First-principles data

* monoclinic NaSmP4O12 (P21/c): DFT-r2SCAN (remark: 4f levels left out) gap slope with pressure 84.7 meV/GPa, calculated gap slope with log volume -4.42 eV, calculated least direct gap slope with log volume -4.45 eV, hydrostatic bulk modulus 52.2 GPa
* tetragonal NiAu3 (I4/mmm): DFT-HSE06 density of states within about 0.2 eV of the Fermi level 0.341 states/eV per atom, mean Fermi velocity 9.137 10⁵ m/s
* tetragonal LaPd5Al2 (I4/mmm): PET-MAD-S 1.6 (machine-learned potential) elastic constant C44 43.67 GPa, Poisson's ratio (Hill average) 0.329, longitudinal speed of sound in a polycrystal 4.392 km/s, transverse speed of sound in a polycrystal 2.216 km/s, elastic Debye temperature 290.4 K
* tetragonal PbIn2F4 (I4/mmm): r2SCAN+rVV10 calculated band gap 0.94 eV
* rhombohedral KTiS2 (R-3m): DFT-HSE06 calculated least direct gap 2.10 eV, density 2.90 g/cm³, energy above competing phases -7 meV/atom
* GaMo4S8 (F-43m): DFT-PBEsol spin moment of Mo 0.15 μB
* tetragonal Mn2AlGe (I4mm), uniaxial strain ε = -1% along [110]: DFT-r2SCAN (remark: doubtful: the average over energy may be far from the value at the Fermi level itself, and can even change the other way) density of states within about 0.2 eV of the Fermi level 0.583 states/eV per atom
* orthorhombic Sc2NiRhIn4 (Amm2): DFT-r2SCAN nearest neighbours (Ni–In) 2.62 Å, nearest neighbours (Rh–In) 2.70 Å, nearest neighbours (Sc–Ni) 2.79 Å, nearest neighbours (Sc–Rh) 2.82 Å
* InGa3Se4 (P63mc): r2SCAN+rVV10 net magnetic moment 0.00 μB per atom
* monoclinic TaNbW2 (P2/m): DFT-PBEsol lowest optical phonon at the zone centre (negative if imaginary) 139.4 cm⁻¹, electron-phonon coupling constant λ 0.334, electrons' mean free path at 300 K 12.96 nm
* rhombohedral SeF6 (selenium hexafluoride) (R-3): r2SCAN+rVV10 shear modulus 7 GPa, Young's modulus 18 GPa
* LaNiPdAs2 (P4/nmm): DFT-r2SCAN reflectance (450 nm) 42 %, reflectance (550 nm) 42 %, reflectance (633 nm) 45 %, reflectance (650 nm) 46 %
* rhombohedral Mg3Zn2Se2Te3 (R3m): DFT-PBEsol volume 28.4 Å³ per atom
* rhombohedral Na3Sc3TiS8 (R-3m): DFT-r2SCAN field gradient Vzz (Na) -0.39 ×10²¹ V/m², field gradient's asymmetry (Na) 0.09, quadrupole coupling size (Na) 0.979 MHz, highest NQR line (Na) 0.490 MHz, field gradient Vzz (Sc) 0.44 ×10²¹ V/m², field gradient's asymmetry (Sc) 0.52
* K(110) on HfO2(111) (baddeleyite type): r2SCAN+rVV10 (remark: this method failed a lab check: a work of adhesion's change between two substrates) work of separation 0.37 J/m², work of adhesion (at most twice the metal's surface energy) 0.26 J/m², contact angle 0 degrees
* monoclinic MgZn3O4 (Cm), H interstitial defect (H_i): DD-RSH-CAM transition level above valence band (+1/0) 4.68 eV, transition level below conduction band (+1/0) 0.05 eV, transition level above valence band (0/-1) 4.69 eV, transition level below conduction band (0/-1) 0.04 eV